Simulation summary

formula & symmetry & system & theory & remark & result \\
\hline
PdAlIrO6 & P-31c & - & r2SCAN & - & states at the Fermi level per eV per atom of its element (Pd 4d) 0.42; states at the Fermi level per eV per atom of its element (Al 3p) 0.011; states at the Fermi level per eV per atom of its element (Ir 5d) 0.78; states at the Fermi level per eV per atom of its element (O 2p) 0.26 \\
tetragonal Sc$_{2}$RhZn & P4/mmm, #123 & - & r2SCAN & - & shear modulus 45.6 GPa; Young's modulus 120 GPa; Poisson ratio 0.31; density 6.12 g/cm³; hydrostatic bulk modulus 107 GPa; universal anisotropy index 0.65 \\
orthorhombic V(CN$_{2}$)F & Cmcm, #63 & - & HSE06 & - & computed band gap 2.76 eV \\
rhombohedral BaPdAuGa & R3m, #160 & - & r2SCAN+SOC & - & computed band gap 0.00 eV \\
double perovskite Eu$_{2}$HoTaO$_{6}$ & - & - & r2SCAN shifted to the HSE06 gap & 4f levels left out & computed onset above band gap 0.05 eV; onset of direct absorption at 10 per μm 2.28 eV; direct absorption at 589 nm 0.00 per μm; efficiency of an ideal solar cell 0.5 μm thick by direct absorption 18.5 % \\
Mg2TaN3 & C2/m & interstitial N & r2SCAN with HSE06 band edges & - & zero phonon line (hole capture at charge -1) 1.19 eV; classical barrier to nonradiative capture (hole capture at charge -1) 0.03 eV \\
orthorhombic Fe$_{5}$Pt$_{4}$Pd & Pmmm, #47 & - & MACE-MPA-0 (machine-learned potential) & without LO-TO splitting & highest zone-center phonon 201 cm-1 \\
monoclinic Gd$_{5}$O$_{4}$(SeO$_{3}$)$_{2}$Br$_{3}$ & C2/m, #12 & - & r2SCAN & - & rms displacement at 298 K (Gd, a) 0.076 Å; rms displacement at 298 K (Gd, b) 0.079 Å; rms displacement at 298 K (Gd, c) 0.086 Å; rms displacement at 298 K (Se, a) 0.078 Å; rms displacement at 298 K (Se, b) 0.092 Å; rms displacement at 298 K (Se, c) 0.084 Å \\
La2Al3Si4 & Cmce & - & r2SCAN & - & plasma frequency 3.18 eV; rms Fermi velocity 4.92 ×10⁵ m/s; resistivity times mean free path 27.6 ×10⁻¹⁶ Ω m²; lowest plasma frequency 1.98 eV; highest plasma frequency 4.48 eV; resistivity times mean free path along best axis 17.1 ×10⁻¹⁶ Ω m² \\
tetragonal FeRuRh$_{6}$ & P4/mmm, #123 & - & r2SCAN & - & field gradient Vzz (Fe) -0.50 ×10²¹ V/m²; field gradient's asymmetry (Fe) 0.76; field gradient Vzz (Ru) -0.31 ×10²¹ V/m²; field gradient's asymmetry (Ru) 0.39; quadrupole coupling size (Ru) 3.40 MHz; highest NQR line (Ru) 0.992 MHz \\
monoclinic Sr$_{2}$GeO$_{4}$ & P2$_{1}$/c, #14 & - & r2SCAN & - & elastic constant (C46) -6.3 GPa \\
tetragonal TaVIr$_{6}$Al$_{4}$ & I4/mmm, #139 & +2.4% uniaxial deformation along [001] & LDA & - & density of states within about 0.4 eV of the Fermi level 0.387 states/eV per atom \\